Calculated properties

r²SCAN run on As2Li4Sr in #166 finished: unit cell volume (hexagonal axes) = 403.4 Å³, number of formula units Z = 3, volume per atom = 19.21 Å³
GGA-PBE run on sodium orthostannate in #2 finished: unit cell volume = 276.3 Å³, number of formula units Z = 2
GGA-PBE run on BiLaS3 in #156 finished: unit cell volume = 132.7 Å³, number of formula units Z = 1
r²SCAN run on GeSi in #11 finished: unit cell volume = 170.9 Å³, number of formula units Z = 4
r²SCANh run on HgWO4 in C2/c finished: unit cell volume = 325.9 Å³, number of formula units Z = 4
GGA-PBEsol run on CaO8SrY4 in #38 finished: unit cell volume = 398.2 Å³, number of atoms in the cell = 28, volume per atom = 14.22 Å³
PET-OMat-S (machine-learned potential) run on brezinaite (Cr3S4) in C2/m finished: unit cell volume = 230.8 Å³, number of atoms in the cell = 14
GGA-PBEsol run on Ta3Sb in Pm-3n finished: unit cell volume = 144.1 Å³, number of atoms in the cell = 8
r²SCAN-L run on Ir10TaW in #12 finished: unit cell volume (24 atoms) = 356.5 Å³
r²SCAN run on AgCdF3 in R3c finished: unit cell volume (hexagonal axes) = 450.6 Å³, number of atoms in the cell = 30
r²SCAN run on Ti2Cu3 in P4/nmm finished: unit cell volume = 135.4 Å³, number of formula units Z = 2
PET-MAD-S 1.6 (machine-learned potential) run on B3In2Sb5 in #160 finished: unit cell volume (hexagonal axes, 30 atoms) = 725.7 Å³
GGA-PBEsol run on GeSi14Sn in #115 finished: unit cell volume = 335.3 Å³, number of formula units Z = 1, volume per atom = 20.96 Å³
HSE run on Cd2I2S2Se in #38 finished: unit cell volume (Z = 2) = 520.7 Å³, volume per atom = 37.19 Å³
r²SCAN run on Pt5Sn5Th3Zr2 in #160 finished: unit cell volume (hexagonal axes, Z = 3) = 1095 Å³
r²SCAN run on hcp nickel in #194 finished: unit cell volume = 21.09 Å³, number of atoms in the cell = 2
DFT-LDA run on AgBi3S6 in P-1 finished: unit cell volume (Z = 1) = 232.7 Å³
rVV10 run on α-molybdenum(III) chloride finished: unit cell volume = 363.5 Å³, number of formula units Z = 4, volume per atom = 22.72 Å³
r²SCAN run on Fe6NRh2 in #139 finished: unit cell volume (18 atoms) = 217.4 Å³
r²SCAN+U run on KLaMnO6W in #4 finished: unit cell volume = 261.2 Å³, number of formula units Z = 2, volume per atom = 13.06 Å³
r²SCAN run on Pd3Ta in #11 finished: unit cell volume = 243.2 Å³, number of formula units Z = 4
rVV10 run on Al4Co3Cu in #156 finished: unit cell volume = 105.7 Å³, number of formula units Z = 1
r²SCAN+rVV10 run on MgCdZn2Se4 in I-4 finished: unit cell volume (16 atoms) = 395.2 Å³
r²SCAN run on HfWN2 in P3m1 finished: unit cell volume = 174.1 Å³, number of formula units Z = 4
r²SCAN run on B6MoRe2 in #194 finished: unit cell volume = 327.6 Å³, number of formula units Z = 4, volume per atom = 9.100 Å³
GGA-PBEsol run on B2CoFe in #26 finished: unit cell volume = 60.83 Å³, number of formula units Z = 2, volume per atom = 7.604 Å³
MACE-MPA-0 (machine-learned potential) run on GeNi3PtSi3 in #6 finished: unit cell volume = 106.4 Å³, number of atoms in the cell = 8
GGA-PBEsol run on CaN2Ta in #141 finished: unit cell volume = 186.3 Å³, number of atoms in the cell = 16, volume per atom = 11.64 Å³
DFT-LDA run on BrCl2In in #12 finished: unit cell volume (16 atoms) = 423.5 Å³
GGA-PBEsol run on Cr3GeN in P-421m finished: unit cell volume = 108.1 Å³, number of formula units Z = 2
SevenNet-l3i5 (machine-learned potential) run on NbP in I41md finished: unit cell volume = 129.0 Å³, number of formula units Z = 4, volume per atom = 16.12 Å³
GGA-PBEsol run on TiNbCo6 in P4/mmm finished: unit cell volume = 89.70 Å³, number of atoms in the cell = 8, volume per atom = 11.21 Å³